{"formula": "K6Na3GaSb4", "sg": "P63/mmc", "case": "Ga on Na's site", "xc": "r2SCAN+rVV10 with HSE06 band edges", "remark": "further charges may be stable", "0–0 transition energy for electron capture starting from charge state +1 [eV]": 0.75, "relaxation energy E_rel (electron capture, initial charge +1) [eV]": 0.38, "average phonon energy ⟨ħω⟩ for electron trapping at a defect of charge +1 [meV]": 13, "lower bound on the HR factor for electron capture at charge +1": 29.2, "configuration-coordinate crossing-point barrier for electron capture by the +1 charge state [eV]": 0.09, "vertical emission energy for radiative electron capture by the +1 state [eV]": 0.37}
{"formula": "LN-type zinc metatitanate", "case": "Co_Zn defect", "xc": "r2SCAN with HSE06 band edges", "remark": "further charges may be stable", "0–0 transition energy for electron capture starting from charge state +2 [eV]": 3.44, "relaxation energy E_rel (electron capture, initial charge +2) [eV]": 0.59, "average phonon energy ⟨ħω⟩ for electron trapping at a defect of charge +2 [meV]": 75, "lower bound on the HR factor for electron capture at charge +2": 7.8, "vertical emission energy for radiative electron capture by the +2 state [eV]": 2.85}
{"formula": "Cu2MgTiS4", "sg": "No. 121", "case": "v_Mg defect", "xc": "r2SCAN with HSE06 band edges", "remark": "further charges may be stable", "0–0 transition energy for electron capture starting from charge state 0 [eV]": 1.57, "relaxation energy E_rel (electron capture, initial charge 0) [eV]": 1.91, "average phonon energy ⟨ħω⟩ for electron trapping at a defect of charge 0 [meV]": 16, "lower bound on the HR factor for electron capture at charge 0": 122.2, "configuration-coordinate crossing-point barrier for electron capture by the 0 charge state [eV]": 0.02}
{"formula": "GeSiS3", "sg": "No. 14", "case": "S_Si defect", "xc": "r2SCAN+rVV10 with HSE06 band edges", "0–0 transition energy for electron capture starting from charge state -1 [eV]": 1.30, "relaxation energy E_rel (electron capture, initial charge -1) [eV]": 0.64, "average phonon energy ⟨ħω⟩ for electron trapping at a defect of charge -1 [meV]": 35, "configuration-coordinate crossing-point barrier for electron capture by the -1 charge state [eV]": 0.17, "vertical emission energy for radiative electron capture by the -1 state [eV]": 0.66, "emission bandwidth at room temperature for electron capture by a center of charge -1 [eV]": 0.46}
{"formula": "SrB2O4 (strontium metaborate)", "sg": "No. 60", "case": "Sm_Sr defect", "xc": "r2SCAN with HSE06 band edges", "zero-phonon line (ZPL) for hole capture at q = 0 [eV]": 5.51, "dFC (hole capture, initial charge state 0) [eV]": 2.52, "⟨ħω⟩ (h⁺ capture, initial q = 0) [meV]": 93, "lower bound on the Huang–Rhys factor S for hole capture in charge state 0": 27.0, "classical energy barrier for hole capture by multiphonon emission at charge 0 [eV]": 0.89, "emission maximum assuming radiative hole capture by a center of charge 0 [eV]": 2.99}
{"formula": "AsSe2", "sg": "No. 5", "case": "Cl_Se defect, site 4c at 0.17 0.79 0.85", "xc": "r2SCAN+rVV10 with HSE06 band edges", "zero-phonon line (ZPL) for hole capture at q = 0 [eV]": 0.97, "dFC (hole capture, initial charge state 0) [eV]": 0.66, "⟨ħω⟩ (h⁺ capture, initial q = 0) [meV]": 11, "lower bound on the Huang–Rhys factor S for hole capture in charge state 0": 59.3, "classical energy barrier for hole capture by multiphonon emission at charge 0 [eV]": 0.04}
{"formula": "CaMg(AsO4)F", "sg": "C2/c", "case": "Cl on O's site, site 8f at 0.18 0.44 0.92", "xc": "r2SCAN with HSE06 band edges", "zero-phonon line (ZPL) for hole capture at q = -1 [eV]": 3.86, "dFC (hole capture, initial charge state -1) [eV]": 1.50, "⟨ħω⟩ (h⁺ capture, initial q = -1) [meV]": 61, "lower bound on the Huang–Rhys factor S for hole capture in charge state -1": 24.7, "classical energy barrier for hole capture by multiphonon emission at charge -1 [eV]": 0.93, "emission maximum assuming radiative hole capture by a center of charge -1 [eV]": 2.36}
{"formula": "CaSc2O4 (calcium scandate)", "sg": "No. 63", "case": "Ca_Sc defect", "xc": "r2SCAN with HSE06 band edges", "remark": "further charges may be stable", "0–0 transition energy for electron capture starting from charge state 0 [eV]": 3.63, "relaxation energy E_rel (electron capture, initial charge 0) [eV]": 0.98, "average phonon energy ⟨ħω⟩ for electron trapping at a defect of charge 0 [meV]": 60, "lower bound on the HR factor for electron capture at charge 0": 16.4, "configuration-coordinate crossing-point barrier for electron capture by the 0 charge state [eV]": 1.78, "vertical emission energy for radiative electron capture by the 0 state [eV]": 2.65}
{"formula": "RbNa2BO3", "sg": "Pmmn", "case": "Rb vacancy", "xc": "r2SCAN with HSE06 band edges", "remark": "further charges may be stable", "0–0 transition energy for electron capture starting from charge state 0 [eV]": 3.43, "relaxation energy E_rel (electron capture, initial charge 0) [eV]": 0.92, "average phonon energy ⟨ħω⟩ for electron trapping at a defect of charge 0 [meV]": 73, "lower bound on the HR factor for electron capture at charge 0": 12.6, "configuration-coordinate crossing-point barrier for electron capture by the 0 charge state [eV]": 1.70, "vertical emission energy for radiative electron capture by the 0 state [eV]": 2.51}
{"formula": "monoclinic Dy2O3", "sg": "C2/m", "case": "O vacancy, site 4i at 0.03 0 0.66", "xc": "r2SCAN with HSE06 band edges", "zero-phonon line (ZPL) for hole capture at q = +1 [eV]": 3.67, "dFC (hole capture, initial charge state +1) [eV]": 1.33, "⟨ħω⟩ (h⁺ capture, initial q = +1) [meV]": 41, "lower bound on the Huang–Rhys factor S for hole capture in charge state +1": 32.1, "classical energy barrier for hole capture by multiphonon emission at charge +1 [eV]": 1.04, "emission maximum assuming radiative hole capture by a center of charge +1 [eV]": 2.35}
{"formula": "hexagonal beta-copper(I) thiocyanate", "case": "Si_N defect", "xc": "r2SCAN with HSE06 band edges", "0–0 transition energy for electron capture starting from charge state 0 [eV]": 1.69, "relaxation energy E_rel (electron capture, initial charge 0) [eV]": 0.38, "average phonon energy ⟨ħω⟩ for electron trapping at a defect of charge 0 [meV]": 73, "lower bound on the HR factor for electron capture at charge 0": 5.3, "configuration-coordinate crossing-point barrier for electron capture by the 0 charge state [eV]": 1.11, "vertical emission energy for radiative electron capture by the 0 state [eV]": 1.31}
{"formula": "CuBSe2", "sg": "No. 33", "case": "Mg_Cu defect", "xc": "r2SCAN with HSE06 band edges", "zero-phonon line (ZPL) for hole capture at q = -1 [eV]": 1.64, "dFC (hole capture, initial charge state -1) [eV]": 0.32, "⟨ħω⟩ (h⁺ capture, initial q = -1) [meV]": 32, "classical energy barrier for hole capture by multiphonon emission at charge -1 [eV]": 1.36, "emission maximum assuming radiative hole capture by a center of charge -1 [eV]": 1.32, "spectral width of the emission at room temperature (h⁺ capture, initial q = -1) [eV]": 0.32}
{"formula": "B-Ta2O5", "sg": "C2/c", "case": "interstitial Ru", "xc": "hybrid DFT (HSE06)", "remark": "further charges may be stable", "0–0 transition energy for electron capture starting from charge state +3 [eV]": 2.57, "relaxation energy E_rel (electron capture, initial charge +3) [eV]": 0.85, "average phonon energy ⟨ħω⟩ for electron trapping at a defect of charge +3 [meV]": 68, "lower bound on the HR factor for electron capture at charge +3": 12.5, "configuration-coordinate crossing-point barrier for electron capture by the +3 charge state [eV]": 0.87, "vertical emission energy for radiative electron capture by the +3 state [eV]": 1.72}
{"formula": "2H-MoS2", "sg": "P63/mmc", "case": "Au on Mo's site", "xc": "hybrid DFT (HSE06)", "0–0 transition energy for electron capture starting from charge state 0 [eV]": 0.74, "relaxation energy E_rel (electron capture, initial charge 0) [eV]": 0.08, "average phonon energy ⟨ħω⟩ for electron trapping at a defect of charge 0 [meV]": 29, "lower bound on the HR factor for electron capture at charge 0": 2.8, "configuration-coordinate crossing-point barrier for electron capture by the 0 charge state [eV]": 1.34, "vertical emission energy for radiative electron capture by the 0 state [eV]": 0.66}
{"formula": "aktashite (Cu6Hg3As4S12)", "case": "As_Cu defect, site 9b at 0.03 0.6 0", "xc": "r2SCAN with HSE06 band edges", "remark": "further charges may be stable", "0–0 transition energy for electron capture starting from charge state +1 [eV]": 0.86, "relaxation energy E_rel (electron capture, initial charge +1) [eV]": 0.61, "average phonon energy ⟨ħω⟩ for electron trapping at a defect of charge +1 [meV]": 12, "lower bound on the HR factor for electron capture at charge +1": 49.5, "configuration-coordinate crossing-point barrier for electron capture by the +1 charge state [eV]": 0.03}
{"formula": "Mg2B2O5", "sg": "P-1", "case": "Si on B's site, site 2i at 0.2 0.68 0.36", "xc": "r2SCAN with HSE06 band edges", "zero-phonon line (ZPL) for hole capture at q = -1 [eV]": 4.01, "dFC (hole capture, initial charge state -1) [eV]": 2.12, "⟨ħω⟩ (h⁺ capture, initial q = -1) [meV]": 80, "lower bound on the Huang–Rhys factor S for hole capture in charge state -1": 26.4, "classical energy barrier for hole capture by multiphonon emission at charge -1 [eV]": 0.42, "emission maximum assuming radiative hole capture by a center of charge -1 [eV]": 1.89}
{"formula": "Mg3TeO6 (magnesium orthotellurate)", "sg": "No. 146", "case": "N_O defect, site 9b at 0.04 0.7 0.77", "xc": "r2SCAN with HSE06 band edges", "zero-phonon line (ZPL) for hole capture at q = -1 [eV]": 3.04, "dFC (hole capture, initial charge state -1) [eV]": 1.14, "⟨ħω⟩ (h⁺ capture, initial q = -1) [meV]": 63, "lower bound on the Huang–Rhys factor S for hole capture in charge state -1": 18.0, "classical energy barrier for hole capture by multiphonon emission at charge -1 [eV]": 0.79, "emission maximum assuming radiative hole capture by a center of charge -1 [eV]": 1.90}
{"formula": "2H-molybdenum sulfide selenide", "sg": "No. 186", "case": "v_Mo defect", "xc": "r2SCAN+rVV10 with HSE06 band edges", "zero-phonon line (ZPL) for hole capture at q = -2 [eV]": 0.93, "dFC (hole capture, initial charge state -2) [eV]": 0.08, "⟨ħω⟩ (h⁺ capture, initial q = -2) [meV]": 21, "lower bound on the Huang–Rhys factor S for hole capture in charge state -2": 3.9, "classical energy barrier for hole capture by multiphonon emission at charge -2 [eV]": 2.25, "emission maximum assuming radiative hole capture by a center of charge -2 [eV]": 0.85}
{"formula": "Cu2CdSiSe2S2", "sg": "No. 5", "case": "N_Se defect", "xc": "r2SCAN with HSE06 band edges", "remark": "further charges may be stable", "0–0 transition energy for electron capture starting from charge state 0 [eV]": 1.41, "relaxation energy E_rel (electron capture, initial charge 0) [eV]": 0.16, "average phonon energy ⟨ħω⟩ for electron trapping at a defect of charge 0 [meV]": 42, "configuration-coordinate crossing-point barrier for electron capture by the 0 charge state [eV]": 2.50, "vertical emission energy for radiative electron capture by the 0 state [eV]": 1.25, "emission bandwidth at room temperature for electron capture by a center of charge 0 [eV]": 0.23}
{"formula": "Hf2ON2", "sg": "No. 1", "case": "v_N defect, site 1a at 0.74 0.49 0.95", "xc": "r2SCAN with HSE06 band edges", "0–0 transition energy for electron capture starting from charge state +3 [eV]": 1.68, "relaxation energy E_rel (electron capture, initial charge +3) [eV]": 0.70, "average phonon energy ⟨ħω⟩ for electron trapping at a defect of charge +3 [meV]": 49, "lower bound on the HR factor for electron capture at charge +3": 14.5, "configuration-coordinate crossing-point barrier for electron capture by the +3 charge state [eV]": 0.34, "vertical emission energy for radiative electron capture by the +3 state [eV]": 0.97}
{"formula": "Cd4BeS5", "sg": "I-4", "case": "S vacancy, site 2c at 0 0.5 0.25", "xc": "r2SCAN with HSE06 band edges", "zero-phonon line (ZPL) for hole capture at q = +1 [eV]": 1.68, "dFC (hole capture, initial charge state +1) [eV]": 1.12, "⟨ħω⟩ (h⁺ capture, initial q = +1) [meV]": 14, "lower bound on the Huang–Rhys factor S for hole capture in charge state +1": 82.1, "classical energy barrier for hole capture by multiphonon emission at charge +1 [eV]": 0.07}
{"formula": "rock-salt strontium sulfide", "case": "H_i defect", "xc": "r2SCAN+rVV10 with HSE06 band edges", "0–0 transition energy for electron capture starting from charge state 0 [eV]": 1.73, "relaxation energy E_rel (electron capture, initial charge 0) [eV]": 0.85, "average phonon energy ⟨ħω⟩ for electron trapping at a defect of charge 0 [meV]": 25, "lower bound on the HR factor for electron capture at charge 0": 34.2, "configuration-coordinate crossing-point barrier for electron capture by the 0 charge state [eV]": 0.23, "vertical emission energy for radiative electron capture by the 0 state [eV]": 0.88}
{"formula": "Mg2Mo3O8", "sg": "P63mc", "case": "Nb on Mo's site", "xc": "r2SCAN with HSE06 band edges", "0–0 transition energy for electron capture starting from charge state +1 [eV]": 1.16, "configuration-coordinate crossing-point barrier for electron capture by the +1 charge state [eV]": 0.15}
{"formula": "ordered Sr0.25Ca0.75O", "sg": "No. 221", "case": "v_Sr defect", "xc": "r2SCAN with HSE06 band edges", "0–0 transition energy for electron capture starting from charge state -1 [eV]": 3.48, "relaxation energy E_rel (electron capture, initial charge -1) [eV]": 0.84, "average phonon energy ⟨ħω⟩ for electron trapping at a defect of charge -1 [meV]": 47, "lower bound on the HR factor for electron capture at charge -1": 17.9, "configuration-coordinate crossing-point barrier for electron capture by the -1 charge state [eV]": 2.06, "vertical emission energy for radiative electron capture by the -1 state [eV]": 2.63}